Computed values

Ba(BF4)F in Amm2 by r2SCAN (remark: has imaginary modes; without LO-TO splitting) -> top optical phonon 1088 cm-1